Within r2SCAN, tetragonal ThUAs₂ (space group P4/mmm, tetragonal) is found to have a heat of formation of -1.39 eV/atom.
As measured, unstrained ZnO (P63mc) has a longitudinal speed of sound of 6.4 km/s (300 K) and a transverse speed of sound of 2945 m/s (single crystal, thickness shear mode). As measured, unstrained ZnO (wurtzite, P63mc) has a Debye temperature of 416 K (extrapolated to 0 K). ZnO (-2.25% equibiaxial strain in (0001)) was studied in PBEsol, where its v_L (polycrystal) equals 5.983 km s⁻¹, its transverse wave speed c_T in a polycrystalline solid equals 2.527 km s⁻¹ and its θ_D^el equals 376.6 K.
Within PBE, orthorhombic MgZr₂O₅ (space group Cmcm, orthorhombic) (remark: doubtful: it includes the strain energy of another functional's geometry) is found to have a heat of formation of -3.20 eV/atom.
pyrochlore La₂Hf₂O₇ was studied in r2SCANh, where its magnetic moment per atom equals 0.00 μ_B/atom.
trigonal SnTe₂ (space group P3̄m1, trigonal) was studied in r2SCAN, where its ρ_calc equals 6.03 g/cc, its energy relative to competing phases equals 46 meV per atom, its cohesive energy E_c equals 2.73 eV/atom and its DOS(E_F) equals 0.29 per eV per atom.
monoclinic Ag₂PbBr₄ (space group C2/m, monoclinic) was studied in r2SCAN, where its magnetic moment per atom equals 0.00 μ_B/atom.
monoclinic NO₃Br (space group P2₁, monoclinic) was studied in r2SCAN+rVV10, where its magnetic moment per atom equals 0.00 μ_B/atom.
Within r2SCAN, BeS2 (space group Pa-3) is found to have a ρ_calc of 2.85 g/cc, an energy relative to competing phases of 307 meV per atom and a cohesive energy E_c of 3.74 eV/atom.
Within RPBE, hexagonal Hf₃NbB₈ (space group P6/mmm, hexagonal) is found to have a near-Fermi-level density of states (DOS, window half-width ≈ 0.4 eV) of 0.172 states/eV per atom.
Experimentally, LaLuO3 (perovskite, Pnma) has a static permittivity of 22 (single crystal). Within PBE, trigonal LaLuO₃ (space group P3m1, trigonal) is found to have a static relative permittivity of 23.6.
tetragonal SrRuBH (space group P4/nmm, tetragonal) was studied in r2SCAN, where its ρ_calc equals 5.06 g/cc, its energy relative to competing phases equals 5 meV per atom, its cohesive energy E_c equals 4.65 eV/atom and its DOS(E_F) equals 0.28 per eV per atom.
trigonal Cs₂ZrF₆ (space group P3̄m1, trigonal) was studied in PBEsol, where its heat of formation equals -3.43 eV/atom.